DFT results

PtSe4 (P21/c), (100) surface; RPBE (remark: on (100), next to Se); RPBE energy barrier for dissociative chemisorption of CO2(g) 3.588 eV; E_TS for CO2 dissociation in RPBE 3.59 eV